CsRbPdBr5Cl (space group Imm2) / rev-vdW-DF2 / unit cell volume (Z = 2) 574.1 Å³
monoclinic Br12Cd5Mn (space group C2/m, monoclinic) / r2SCAN+U+rVV10 / unit cell volume (36 atoms) 1024 Å³ / volume per atom 28.44 Å³
β-MoSi2 (space group P6222) / r2SCAN / volume of the conventional unit cell (Z = 3) 119.7 Å³
PtAuBi2 (space group P-3m1) / PBEsol / volume of the conventional unit cell (Z = 1) 95.67 Å³